* non-crystalline Si2N2O, bromine substitutional on oxygen, mean over sites, Fermi level at the valence band's top, against solid Br2 and O2 molecules: r2SCAN meta-GGA (remark: the same calculation in HSE06 failed its lab check in oxides; a learned potential made the glass) formation energy of the +1 charge state 4.14 eV, formation energy of the 0 charge state 6.07 eV, formation energy of the -1 charge state 7.81 eV
* amorphous La2Si2O7, La vacancy, mean over sites, Fermi level at the valence band's top, against double hcp La: r2SCAN meta-GGA (remark: the same calculation in HSE06 failed its lab check; a learned potential made the glass) formation energy of the -1 charge state 12.18 eV, formation energy of the -2 charge state 13.81 eV, formation energy of the -3 charge state 14.72 eV